When cubic LiNiIn₂ (space group Fm3̄m, no. 225) is calculated with r2SCAN, the integrated solar absorptance A_sol of an optically flat surface is 37 %, the plasmonic quality factor −ε1/ε2 at 633 nm is 0.00 and the R at 633 nm is 56 %. We ran r2SCAN on cubic NiGaAl (space group F4̄3m, no. 216) and found that its integrated solar absorptance A_sol of an optically flat surface is 26 %, its plasmonic quality factor −ε1/ε2 at 633 nm is 1.15, its R at 633 nm is 67 % and its visible light transmittance of a film 10 nm thick is 47 %.